{"compound": "orthorhombic BaSi2", "system": "+1.6% biaxial strain in the (010) plane", "method": "DFT-r2SCAN", "strain energy E_s [meV/atom]": 2.777, "average in-plane normal stress (+ tensile, − compressive) [GPa]": 0.902}
{"compound": "cubic Sn2Bi2O7", "system": "+2% uniaxial strain along [110]", "method": "PET-MAD-S 1.6+D3(BJ) (machine-learned potential)", "strain energy E_s [meV/atom]": 3.262, "uniaxial normal stress (compression negative) [GPa]": 3.825}
{"compound": "Bi2PbTe2Se2", "space_group": "P2/m, monoclinic", "system": "-3% uniaxial strain along [100]", "method": "rev-vdW-DF2", "strain energy E_s [meV/atom]": 4.138, "uniaxial normal stress (compression negative) [GPa]": -1.345}
{"compound": "BaPbTi2O6", "space_group": "Amm2", "system": "+0.8% uniaxial strain along [010]", "method": "DFT-PBEsol", "strain energy E_s [meV/atom]": 0.479, "uniaxial normal stress (compression negative) [GPa]": 1.706}
{"compound": "delafossite YCuO2", "space_group": "R-3m", "system": "+2% uniaxial strain along [11-20], other dimensions held", "method": "PET-MAD-S 1.6+D3(BJ) (machine-learned potential)", "strain energy E_s [meV/atom]": 3.520, "uniaxial normal stress (compression negative) [GPa]": 3.716}
{"compound": "C8H10", "space_group": "Pbca, orthorhombic", "system": "-1.5% biaxial strain in the (100) plane", "method": "PET-OMat-S+D3(BJ) (machine-learned potential)", "strain energy E_s [meV/atom]": 0.153, "average in-plane normal stress (+ tensile, − compressive) [GPa]": -0.175}
{"compound": "wurtzite GaN", "space_group": "P63mc, hexagonal", "system": "-1.2% uniaxial strain along [1-100]", "method": "PBEsol+D3", "strain energy E_s [meV/atom]": 1.367, "uniaxial normal stress (compression negative) [GPa]": -3.263}
{"compound": "α-SnS", "space_group": "Pnma", "system": "-0.75% biaxial strain in the (001) plane", "method": "MS1", "remark": "doubtful: the cell may not be fully relaxed", "strain energy E_s [meV/atom]": -0.883, "average in-plane normal stress (+ tensile, − compressive) [GPa]": -0.075}
{"compound": "ordered Cs0.5Na0.5Br", "space_group": "P4/nmm, tetragonal", "system": "+1.5% biaxial strain in the (001) plane", "method": "PET-OMAD-S (machine-learned potential)", "strain energy E_s [meV/atom]": 1.637, "average in-plane normal stress (+ tensile, − compressive) [GPa]": 0.450}
{"compound": "Ti2Ge5C7", "space_group": "R3m, rhombohedral", "system": "-2.4% biaxial strain in the (0001) plane", "method": "DFT-r2SCAN", "strain energy E_s [meV/atom]": 19.99, "average in-plane normal stress (+ tensile, − compressive) [GPa]": -11.33}
{"compound": "Zr3PtS6Se2", "space_group": "P3m1", "system": "-3% biaxial strain in the (0001) plane", "method": "r2SCAN+D3(BJ)", "strain energy E_s [meV/atom]": 23.38, "average in-plane normal stress (+ tensile, − compressive) [GPa]": -5.645}
{"compound": "Al3CoMn2", "space_group": "P4/mmm, tetragonal", "system": "+3% biaxial strain in the (001) plane", "method": "PET-OMat-S (machine-learned potential)", "strain energy E_s [meV/atom]": 11.17, "average in-plane normal stress (+ tensile, − compressive) [GPa]": 3.269}
{"compound": "AgScSe2", "space_group": "R3m, rhombohedral", "system": "+3% uniaxial strain along [0001], other dimensions held", "method": "PET-OMat-S+D3(BJ) (machine-learned potential)", "strain energy E_s [meV/atom]": 7.918, "uniaxial normal stress (compression negative) [GPa]": 3.583}
{"compound": "CoLaGe", "space_group": "P4/nmm, tetragonal", "system": "-2.25% biaxial strain in the (001) plane", "method": "DFT-PBEsol", "remark": "doubtful", "strain energy E_s [meV/atom]": 8.827}
{"compound": "MgZnO2", "space_group": "P-4m2", "system": "-4.5% biaxial strain in the (001) plane, other dimensions held", "method": "MS2", "strain energy E_s [meV/atom]": 48.70, "average in-plane normal stress (+ tensile, − compressive) [GPa]": -15.45}
{"compound": "RhTa5", "space_group": "Cmmm, orthorhombic", "system": "+3% uniaxial strain along [100]", "method": "DFT-PBEsol", "strain energy E_s [meV/atom]": 7.286, "uniaxial normal stress (compression negative) [GPa]": 5.103}